According to r2SCAN meta-GGA, cubic RuWTa₂ in Fm-3m, no. 225 has a volume of the conventional unit cell (Z = 4) of 259.5 Å³.
According to r2SCAN+D3(BJ), monoclinic Ti₂ZrHfTe₈ in P2/m, no. 10 has a volume of the conventional unit cell of 689.6 Å³ and a number of atoms in the cell of 24.
At the SevenNet-0 (machine-learned potential) level, YScGa2O6 in P-3m1 shows a cell volume (Z = 1) of 120.7 Å³.
At the r2SCAN meta-GGA level, tetragonal TaYSb in P4/nmm, no. 129 shows a unit-cell volume (Z = 2) of 139.0 Å³.
At the r2SCAN+rVV10 level, LiTl2YCl6 in Fm-3m shows a cell volume of 1049 Å³, a number of formula units Z of 4 and a volume per atom of 26.23 Å³.
At the SevenNet-l3i5+D3(BJ) (machine-learned potential) level, tetragonal Zr₂GeSiO₈ in I-4, no. 82 shows a unit cell volume of 247.9 Å³ and a number of atoms in the cell of 24.
At the DFT (PBEsol) level, tetragonal In₂BAs₃ in I-4m2, no. 119 shows a unit cell volume of 271.4 Å³ and a number of formula units Z of 2.
According to r2SCAN+U, trigonal Ni₂TeO₆ in P312, no. 149 has a volume of the unit cell of 92.43 Å³ and a number of formula units Z of 1.
According to r2SCAN+rVV10, Ga3Al in Cm has a unit-cell volume of 152.7 Å³ and a number of formula units Z of 2.
At the HSE06 hybrid DFT level, cubic AlAg₂ in Fm-3m, no. 225 shows a cell volume of 231.7 Å³ and a number of formula units Z of 4.
According to r2SCANh, Zn16ZrTi7O32 in C2 has a unit cell volume (112 atoms) of 1213 Å³.
According to r2SCAN+rVV10, monoclinic SnLi₂Se₃ in Cc, no. 9 has a volume of the unit cell (24 atoms) of 605.5 Å³.
According to PET-MAD-S 1.6 (machine-learned potential), Cu4ZrSnS6 in Cm has a cell volume (24 atoms) of 476.2 Å³.
At the r2SCAN meta-GGA level, triclinic AlW₃V₃ in P-1, no. 2 shows a unit-cell volume of 205.1 Å³, a number of atoms in the cell of 14 and a volume per atom of 14.65 Å³.
At the r2SCAN meta-GGA level, hexagonal Cd₃Cu in P6₃/mmc, no. 194 shows a unit cell volume of 146.6 Å³ and a number of formula units Z of 2.
According to r2SCAN meta-GGA, cubic HgRb₂F₆ in Fm-3m, no. 225 has a unit cell volume of 643.1 Å³, a number of formula units Z of 4 and a volume per atom of 17.86 Å³.
According to DFT (PBEsol), Cu3Te2 in R32 has a conventional cell volume (hexagonal axes, 15 atoms) of 285.5 Å³ and a volume per atom of 19.04 Å³.
At the Stillinger-Weber (force field) level, wurtzite cadmium telluride in P6₃mc, no. 186 shows a cell volume V of 136.0 Å³ and a number of atoms in the cell of 4.
According to r2SCAN+U, tetragonal Al₈CoZn₃O₁₆ in P-4m2, no. 115 has a unit cell volume of 264.3 Å³, a number of formula units Z of 1 and a volume per atom of 9.440 Å³.
At the r2SCAN meta-GGA level, ZrCo6Al5 in Cmmm shows a conventional cell volume of 295.0 Å³ and a number of atoms in the cell of 24.
At the PET-MAD-S 1.6 (machine-learned potential) level, monoclinic In₂AlGa₅P₆Bi₂ in Pm, no. 6 shows a unit cell volume of 389.1 Å³ and a number of formula units Z of 1.
At the DFT (PBEsol) level, orthorhombic PtFe₃Zr₈ in C222, no. 21 shows a volume of the unit cell of 444.4 Å³, a number of formula units Z of 2 and a volume per atom of 18.52 Å³.
At the PBE0 level, orthorhombic iron orthotitanate (Fe₂TiO₄) in Imma, no. 74 shows a unit cell volume (28 atoms) of 310.0 Å³.
At the r2SCAN meta-GGA level, MgHg4S5 in I-4 shows a cell volume of 507.4 Å³, a number of formula units Z of 2 and a volume per atom of 25.37 Å³.